DFT results

Crystal, Space group, Theory, Result
hexagonal YNiP, P6_3/mmc, DFT (r2SCAN), volume of the unit cell 202.2 Å³; number of atoms in the cell 12; volume per atom 16.85 Å³
monoclinic indium monosulfide (InS), C2/m, PBE+D3(BJ), volume of the unit cell 183.9 Å³; number of formula units Z 4
trigonal Ga2BAs3, P3m1, DFT (PBEsol), volume of the unit cell 117.6 Å³; number of formula units Z 1
orthorhombic chromium(II) chloride (CrCl2), Pnnm, r²SCAN+U+rVV10, volume of the unit cell (6 atoms) 134.6 Å³; volume per atom 22.44 Å³